| Formula | Space group | Functional | Result |
|---|---|---|---|
| monoclinic CoMnGe2 | #12 | GGA-PBEsol | volume of the conventional unit cell 208.7 Å³; number of atoms in the cell 16 |
| hexagonal CuInLa2Si2 | #187 | MS-PBEl | unit cell volume (Z = 1) 140.9 Å³; volume per atom 23.49 Å³ |
| TiTcAl2 | Fm-3m | r²SCAN | unit-cell volume (Z = 4) 236.0 Å³ |
| orthorhombic Ni2Y2Si | #71 | r²SCAN | unit cell volume (10 atoms) 177.7 Å³; volume per atom 17.77 Å³ |